compound & space group & case & functional & result \\
\hline
CaMg3Cu8 & R3m & - & r2SCAN meta-GGA & colour CIELAB (L*) 88; colour CIELAB (a*) -2; colour CIELAB (b*) 12; colour CIELAB (C*) 12 \\
CuGe$_{2}$P$_{3}$ & Imm2 & - & HSE06 hybrid DFT & volume 19.2 Å³ per atom \\
Mn$_{2}$HF$_{3}$ & P-3m1 & - & r²SCAN+U & largest atomic moment 4.27 μB; magnetisation 0.00 T; lead of parallel spins over the best other order -37 meV per magnetic atom \\
MgSe2 & R-3m & +3.6% biaxial strain in the (0001) plane & PET-OMat-S (machine-learned potential) & lowest optical phonon at the zone centre (negative if imaginary) 74.92 cm⁻¹ \\